Computed values

## tavorite LiFe(PO₄)(OH)
r²SCAN+U and HSE06 results
electronic dielectric constant: 3.27
ionic permittivity: 6.31
refractive index: 1.81
n_max − n_min: 0.067
reflectivity below the band gap: 0.083
electronic polarizability: 9.01 Å³ per formula unit
measured: refractive index = 1.807 (tavorite, at 589 nm, mean index)

## MgZn2O3 in Imm2, Li on Zn's site
r²SCAN with HSE06 band edges results
remark: further charges may be stable
number of unpaired electrons (q = 0): 1
number of unpaired electrons (q = -1): 0.00

## hexagonal ScAgIn in P-6m2
r²SCAN results
μ_0M_s: 0.072 T
spin polarisation P(EF): 41 %

## monoclinic Y₄Mg₅In in C2/m
r²SCAN results
K0: 46 GPa